| Compound | Symmetry | Case | Functional | Remark | Eb (C_O⁵⁺ + Fᵢ⁻ ⇌ (C_O–Fᵢ)⁴⁺, energy released on pairing) [eV] |
|---|---|---|---|---|---|
| monoclinic hafnium dioxide | P2₁/c | C_O–Fᵢ pair | r²SCAN | C_O–F_i(+4) can rearrange into a lower defect; C_O–F_i can rearrange into a lower defect; F_i can rearrange into a lower defect | 2.91 |